At the r2SCAN+U, quasi-harmonic to first order level, Mn7O8 (Fm-3m) shows an average linear thermal expansion coefficient at 300 K (r2SCAN+U) of 10.6 ppm/K, an average linear CTE (300–1000 K, r2SCAN+U) of 11.8 ppm/K, an average Grüneisen parameter at 300 K (r2SCAN+U) of 1.52 and a product of volumetric thermal expansion coefficient and isothermal bulk modulus at 300 K (r2SCAN+U) of 4.57 MPa/K.